Simulation summary

formula  symmetry  system  method  remark  result
half-Heusler HfRhBi  -  on the lattice of HfRhSb  PBEsol  -  lowest optical phonon at the zone centre (negative if imaginary) 151.4 cm⁻¹; birefringence (extraordinary less ordinary index) 0.000
ZrPd2  I4/mmm  on the lattice of TiPd2  PBEsol  -  lowest optical phonon at the zone centre (negative if imaginary) 181.5 cm⁻¹
LuInSe2  R3m  +1% biaxial strain in the (0001) plane  HISS  -  lowest optical phonon at the zone centre (negative if imaginary) 37.49 cm⁻¹
CaMg5Se6  C2/m  at 8 GPa  r2SCAN  -  lowest optical phonon at the zone centre (negative if imaginary) 117.8 cm⁻¹; mean electronic relative permittivity 5.762; long-wavelength refractive index (mean over directions) 2.400
ordered Cd0.125Hg0.375Zn0.5Te  P3m1  -  PBEsol  -  lowest optical phonon at the zone centre (negative if imaginary) 14.35 cm⁻¹
BaPdBi2  Cmcm  -  PET-MAD-S 1.6 (machine-learned potential)  -  lowest optical phonon at the zone centre (negative if imaginary) 19.74 cm⁻¹
AgGaSiSe4  I-4  -  PBEsol  -  lowest optical phonon at the zone centre (negative if imaginary) 51.08 cm⁻¹; mean electronic relative permittivity 8.395; long-wavelength refractive index (mean over directions) 2.897; birefringence (extraordinary less ordinary index) 0.009
RbK2ReO4  I-4  +0.8% biaxial strain in the (001) plane  r2SCAN  -  lowest optical phonon at the zone centre (negative if imaginary) 83.51 cm⁻¹
BaSb2O6  C2/c  -  SevenNet-0 (machine-learned potential)  -  lowest optical phonon at the zone centre (negative if imaginary) 53.77 cm⁻¹
Ag2HgSiS2Se2  C2  -  B3LYP+SOC  -  lowest optical phonon at the zone centre (negative if imaginary) 30.11 cm⁻¹
Sc2Ni2Ga  Immm  on the lattice of Sc2Ni2Si  PET-OMat-S (machine-learned potential)  -  lowest optical phonon at the zone centre (negative if imaginary) 100.9 cm⁻¹
Ba2TaS2Se2  I4/mmm  -  PET-OMat-S (machine-learned potential)  -  lowest optical phonon at the zone centre (negative if imaginary) 55.62 cm⁻¹
CsSeO4  P-1  -  HISS  -  lowest optical phonon at the zone centre (negative if imaginary) 36.56 cm⁻¹
TiRu2Ge  Fm-3m  +3.6% shear strain between [110] and [001]  PBEsol  -  lowest optical phonon at the zone centre (negative if imaginary) 192.2 cm⁻¹
Ti2CrIr2NiAl2  P-4m2  -  r2SCAN  doubtful  lowest optical phonon at the zone centre (negative if imaginary) 119.7 cm⁻¹
TaPtCuZn  F-43m  -  PBEsol  -  lowest optical phonon at the zone centre (negative if imaginary) 117.1 cm⁻¹